First-principles data

CoPTe in P213 by GGA-PBEsol => average volume per atom 16 A^3/atom
Eu2Br5 in P21/m by r2SCAN+rVV10 => average volume per atom 31 A^3/atom
monoclinic LaNb₇O₁₂ in P2₁/c by r²SCAN => average volume per atom 12 A^3/atom
Mn2AuSnS4 in I-42m by MACE-MPA-0 (machine-learned potential) => average volume per atom 23 A^3/atom
Bi2OS2 in P4/nmm by HSE06+D3 => average volume per atom 21 A^3/atom
Na2TlNiO4 in P2/m by r2SCAN+U => average volume per atom 12 A^3/atom
triclinic GeMoSe₅ in P-1 by r2SCAN+rVV10 => average volume per atom 26 A^3/atom
tetragonal CoSnF₄ in I4/mcm by r2SCAN+U+rVV10 => average volume per atom 14 A^3/atom
Ca2Sr2SiGe in P-4m2, at 3 GPa by DFT-LDA => average volume per atom 30 A^3/atom
Ga3BSb4 in P-4m2 by r²SCAN => average volume per atom 26 A^3/atom
triclinic Mo₃WS₁₂ in P1 by r²SCAN => average volume per atom 25 A^3/atom
orthorhombic TlNbWO₆ in Imma by r²SCAN => average volume per atom 15 A^3/atom
YbV(AsO4)2 in C2/m by r2SCAN+U => average volume per atom 13 A^3/atom
rhombohedral Al₅PAsSb₃ in R3m by HSE => average volume per atom 26 A^3/atom
orthorhombic PSF₃ in Pmn2₁ by r2SCAN+D4 => average volume per atom 18 A^3/atom
Hg5Cd11P32 in P1 by r2SCANh => average volume per atom 23 A^3/atom